First-principles data

| Compound | Symmetry | Functional | Net moment [μB/atom] |
|---|---|---|---|
| Ir2Si | Pnma | DFT (r2SCAN) | 0.00 |
| Bi2NiO6 | P321 | r2SCAN+U | 0.00 |